Calculated properties

Task: estimate the DFT-r2SCAN result for trigonal GeWN₂S (space group P3m1).
Answer: magnetic moment 0.00 μB/formula unit

Task: estimate the r²SCAN+rVV10 result for ScSbO4 (space group P21/c).
Answer: magnetic moment 0.00 μB/formula unit

Task: estimate the DFT-PBEsol result for rhombohedral iron(II) oxide (space group R3̄m).
Answer: magnetic moment 0.00 μB/formula unit

Task: estimate the AM05 result for bixbyite vanadium(III) oxide (remark: other calculations of this phase find no net moment).
Answer: magnetic moment 4.0 μB/formula unit

Task: estimate the DFT-HSE06 result for CdBe5Se6 (space group R3).
Answer: magnetic moment 0.00 μB/formula unit

Task: estimate the DFT-r2SCAN result for KNaHg2Bi2 (space group P-4m2).
Answer: magnetic moment 0.00 μB/formula unit

Q: What does DFT-PBEsol give for rhombohedral chromium sesquisulfide (space group R3̄c)?
A: The magnetic moment is 6.00 μB/formula unit.

Q: What does MS-B86bl give for trigonal SnVS₄ (space group P3̄m1) (remark: another spin order may be lower)?
A: The magnetic moment is 1.00 μB/formula unit.

Q: What does DFT-r2SCAN give for CuAl (space group Pm-3m)?
A: The magnetic moment is 0.00 μB/formula unit.

Q: What does r²SCAN+U give for monoclinic LiNi₄O₅ (space group C2/m)?
A: The magnetic moment is 0.00 μB/formula unit.

Task: estimate the DFT-r2SCAN result for tetragonal V₃Fe₅Zn₂ (space group P4/mmm) (remark: the magnetic order is undecided).
Answer: magnetic moment 9.0 μB/formula unit

Task: estimate the LAK result for tetragonal HgMn₆Te₇ (space group I4̄m2) (remark: another spin order may be lower).
Answer: magnetic moment 30.00 μB/formula unit

Q: What does r²SCAN+rVV10 give for tetragonal CsKAg₂Cl₄ (space group I4̄)?
A: The magnetic moment is 0.00 μB/formula unit.

Task: estimate the DFT-r2SCAN result for TiCr2Pd9 (space group P4/mmm) (remark: another spin order may be lower).
Answer: magnetic moment 6.27 μB/formula unit

Task: estimate the r²SCAN+U result for FeTi2O2(PO4)2 (space group P21/c) (remark: the magnetic order is undecided).
Answer: magnetic moment 4.00 μB/formula unit

Q: What does r²SCAN+rVV10 give for tetragonal CsMnBi (space group P4/nmm)?
A: The magnetic moment is 0.00 μB/formula unit.

Q: What does B3LYP give for cubic ruthenium(IV) oxide (space group Pa3̄) (remark: in its own antiferromagnetic order)?
A: The magnetic moment is 0.00 μB/formula unit.

Task: estimate the LDA+U result for tetragonal NdScSb (space group I4/mmm) (remark: other calculations of this phase find no net moment).
Answer: magnetic moment 4.78 μB/formula unit

Q: What does r²SCAN+rVV10 give for Ruddlesden-Popper Ba₃Zr₂S₇ (space group I4/mmm)?
A: The magnetic moment is 0.00 μB/formula unit.

Q: What does r²SCAN+rVV10 give for monoclinic Hg₃TaF₆ (space group C2/m)?
A: The magnetic moment is 0.00 μB/formula unit.

Task: estimate the DFT (LDA) result for NaLiNi4O6 (space group P-3m1) (remark: another spin order may be lower).
Answer: magnetic moment 2.85 μB/formula unit

Task: estimate the r²SCAN+rVV10 result for stannite Ag₂CdGeSe₄ (space group I4̄2m).
Answer: magnetic moment 0.00 μB/formula unit

Q: What does DFT-r2SCAN give for orthorhombic LiFeIr₃Al (space group Amm2)?
A: The magnetic moment is 0.00 μB/formula unit.

Q: What does DFT-r2SCAN give for tetragonal zinc sulphate (space group I4̄)?
A: The magnetic moment is 0.00 μB/formula unit.

Q: What does r²SCAN+SOC give for tetragonal Fr₂MnI₂Cl₄ (space group I4/mmm) (remark: another spin order may be lower)?
A: The magnetic moment is 3.13 μB/formula unit.

Task: estimate the r²SCAN+rVV10 result for tetragonal Cs₂CuAuBr₆ (space group I4/mmm).
Answer: magnetic moment 0.00 μB/formula unit

Q: What does r²SCAN+rVV10 give for rhombohedral Sc₁₈GeTe₂₈ (space group R3)?
A: The magnetic moment is 0.00 μB/formula unit.

Q: What does r²SCAN+rVV10 give for cubic Ba₂BiHgO₆ (space group Fm3̄m)?
A: The magnetic moment is 0.00 μB/formula unit.

Task: estimate the LAK result for NaCl-type ytterbium phosphide (remark: in its own antiferromagnetic order).
Answer: magnetic moment 0.00 μB/formula unit

Q: What does r²SCANh give for OsTe2 (space group Pa-3)?
A: The magnetic moment is 0.00 μB/formula unit.

Task: estimate the DFT-r2SCAN result for RbSc2SnO2 (space group P-3m1).
Answer: magnetic moment 0.00 μB/formula unit

Q: What does r²SCAN+U give for CeHg2In3Cl6 (space group C2/m)?
A: The magnetic moment is 1.00 μB/formula unit.